{"compound": "cubic ZnBe3Se4", "space_group": "P-43m, cubic", "system": "at a pressure of 12 GPa", "method": "GGA-PBEsol", "static dielectric constant ε0": 8}
{"compound": "orthorhombic MoCaSr2N4", "space_group": "Pmn2_1, orthorhombic", "method": "r²SCAN", "static dielectric constant ε0": 11}
{"compound": "rhombohedral LaCaAsSe", "space_group": "R3m, rhombohedral", "method": "GGA-PBEsol", "remark": "doubtful", "static dielectric constant ε0": 21}
{"compound": "monoclinic ZnTl2I4", "space_group": "P2_1, monoclinic", "method": "r2SCAN and r2SCAN+rVV10", "static dielectric constant ε0": 12}
{"compound": "CaSnGeO5", "space_group": "C2/c", "method": "r²SCAN", "static dielectric constant ε0": 13}
{"compound": "cubic Ca3PCl3", "method": "r2SCAN and r2SCAN+rVV10", "static dielectric constant ε0": 9}
{"compound": "hexagonal LuCaNaH6", "space_group": "P-6, hexagonal", "method": "GGA-PBEsol", "static dielectric constant ε0": 12}
{"compound": "orthorhombic CoLa4LiO8", "space_group": "Cmmm, orthorhombic", "method": "r2SCAN+U and HSE06", "static dielectric constant ε0": 36}
{"compound": "rock-salt NaF", "space_group": "Fm-3m", "method": "r²SCAN", "static dielectric constant ε0": 5, "experiment": "static permittivity 5.08 (298 K, at 5 kHz)"}
{"compound": "Pb(OH)Cl", "space_group": "C2/m", "method": "r2SCAN and r2SCAN+rVV10", "static dielectric constant ε0": 20}
{"compound": "triclinic TiNaSi2O6", "space_group": "P-1, triclinic", "method": "r2SCAN+U and HSE06", "static dielectric constant ε0": 8}
{"compound": "tetragonal HgAg2SiS4", "space_group": "I-42m, tetragonal", "method": "r²SCAN", "static dielectric constant ε0": 13}
{"compound": "triclinic Sc2Te5O13", "space_group": "P-1, triclinic", "method": "r2SCAN and r2SCAN+rVV10", "static dielectric constant ε0": 17}
{"compound": "rhombohedral ScAsS3", "space_group": "R3c, rhombohedral", "method": "r²SCAN", "static dielectric constant ε0": 14}
{"compound": "trigonal Al2YInN4", "space_group": "P3m1, trigonal", "system": "(0001) biaxial strain, ε = +1.5%", "method": "GGA-PBEsol", "static dielectric constant ε0": 12}
{"compound": "orthorhombic barium metatantalate (BaTa2O6)", "space_group": "Pbam, orthorhombic", "method": "r²SCAN", "static dielectric constant ε0": 42, "experiment": "BaTa2O6 (phase not stated): static permittivity 22 (film)"}
{"compound": "Sr2(PO4)I", "space_group": "P21/c", "method": "r²SCAN", "static dielectric constant ε0": 8}
{"compound": "monoclinic GaInSSe2", "space_group": "Cc, monoclinic", "system": "(010) biaxial strain, ε = -1%", "method": "r²SCAN", "static dielectric constant ε0": 11}